DFT results

Within HSE06, Sr2PuRuO6 (strontium plutonium ruthenium oxide) (No. 14) is found to have a theoretical smallest direct gap of 1.45 eV. Within r2SCAN, FeCoB2 (iron cobalt boride) (No. 31) is found to have a site-projected magnetic moment of Fe of 1.86 μB and a site-projected magnetic moment of Co of -0.45 μB. Within r2SCAN, TlNdAg2S3 (thallium neodymium silver sulfide) (No. 62) is found to have an energy offset between the first and second valence bands of 0.00 eV. Sr3Zn2In2Ge4 (P-3m1) was studied in r2SCAN, where its average QTAIM charge of Sr equals 1.40 e, its average QTAIM charge of Zn equals -0.11 e, its average QTAIM charge of In equals 0.37 e and its average QTAIM charge of Ge equals -1.18 e. Ba2Au4Ge5 (barium gold germanide) (No. 69) was studied in r2SCAN, where its ρλ figure of merit along the worst transport axis equals 30.0 ×10⁻¹⁶ Ω m². Within CHGNet 0.3.0+D3(BJ) (machine-learned potential), LaIBr2 (No. 36) (+1% uniaxial strain along [100]) (remark: doubtful: it relaxed to a cell whose proportions differ from the given one's by over 8%) is found to have a minimum optical phonon frequency ω_min at the Γ point (imaginary modes negative) of 32.20 1/cm. Within revTPSS, orthorhombic TbMnO3 (remark: in its own antiferromagnetic order; 4f moments left out) is found to have a magnetic moment per atom of 0.0 μB per atom. a Sr2NBr(10-14)/BaB2Se6(001) junction was studied in r²SCAN+rVV10, where its ideal work of separation equals 0.45 J/m^2, its shortest interatomic distance across the interface equals 1.96 Å and its interface dipole potential step ΔV equals -1.16 eV. CsRb2NpF6 (cesium rubidium neptunium fluoride) (No. 12) was studied in r2SCAN, where its energy above the ground-state hull equals 64 meV per atom, its atomization energy per atom equals 4.55 eV per atom, its calculated density equals 4.53 g/cm^3 and its E_form (SOC) equals -3.340 eV per atom. Cu2ZrTeSeS (No. 12) was studied in r2SCAN, where its selenium electric field gradient (Vzz) equals -13.7 ×10²¹ V/m², its Se quadrupolar asymmetry parameter ηQ equals 0.27, its sulfur electric field gradient (Vzz) equals 4.62 ×10²¹ V/m², its S quadrupolar asymmetry parameter ηQ equals 0.69, its magnitude of the S quadrupole coupling constant equals 7.76 MHz and its max. NQR freq. (S) equals 4.17 MHz. Within r2SCAN, Heusler Co2NbAl (Fm-3m) is found to have a volume per atom of 13 A^3/atom. Within r2SCAN, AuPd4In intermetallic (No. 65) is found to have a DOS within ~0.2 eV of EF of 0.374 states/eV per atom, a Hill shear modulus of 43.38 GPa, a Hill-averaged Young's modulus of 119.5 GPa, a ν_VRH of 0.377, a polycrystalline longitudinal sound velocity of 4.157 km/s and an aggregate shear-wave velocity VS of 1.848 km/s. Within r2SCAN, LaRhAl3 (I4mm) is found to have a K0 of 92 GPa. Within r²SCAN + SOC, VCo2Ni8 intermetallic (No. 12) is found to have a spin-only magnetisation of 0.70 T. Within r²SCAN+rVV10, SrCuScTe3 (P21/m) is found to have an electron occupation of the 5p subshell per tellurium atom of 4.9 and a tellurium 5p band centre (filled states only, valence band top at zero) of -2.91 eV. K4ReO5 (potassium rhenium oxide) (No. 79) was studied in r2SCAN, where its effective mass of electrons equals 6.90 m_0. Within HSE06 + SOC, LaP7 (lanthanum phosphide) (No. 14) is found to have a Seebeck coefficient at zero doping and T = 900 K of -363 uV/K. Mg4ScNb3N8 (R-3m) was studied in r2SCAN, where its C11 equals 471 GPa, its C12 equals 109 GPa, its C13 equals 86.3 GPa, its C33 equals 411 GPa, its C44 equals 122 GPa and its C14 equals 11.5 GPa. Within r2SCAN, Sc2(TeO3)3 (No. 176) (at 300 K) is found to have a cubic anharmonicity of the forces at classical thermal amplitudes as a percentage of the harmonic term of 16, a percentage share of four-phonon interactions in the scattering of heat-conducting phonons of 22 and a percentage of κ_lat carried by phonon coherences of 18. Ho3Al5O12 (holmium aluminum oxide) (No. 230) was studied in r2SCAN, where its ν of the strongest IR band equals 703 1/cm, its IIR of the strongest band equals 2590 km/mol, its IR intensity summed over all modes equals 14778 km/mol and its frequency of the highest polar LO mode equals 860 1/cm. a film of W(110) on LiNbO3(11−20) was studied in r²SCAN+rVV10 (remark: this method failed a lab check: a work of adhesion's change between two substrates), where its ideal work of separation equals 2.08 J/m^2, its effective work of adhesion min(W_sep, 2γ_metal) equals 2.08 J/m^2 and its wetting angle equals 118 °. MgTiNi2Sb2 (magnesium titanium nickel antimonide) (No. 122) was studied in HSE06, where its E_f equals -0.7 eV per atom. Rb6SeI2Br2 (C2/m) was studied in r²SCAN+rVV10, where its bromine electric field gradient (Vzz) equals 1.05 ×10²¹ V/m², its Br quadrupolar asymmetry parameter ηQ equals 0.05, its magnitude of the Br quadrupole coupling constant equals 7.87 MHz and its max. NQR freq. (Br) equals 3.94 MHz. Within r²SCAN+rVV10, Ba2RhCuN (barium rhodium copper nitride) (No. 123) is found to have a ρλ figure of merit along the worst transport axis of 28.9 ×10⁻¹⁶ Ω m².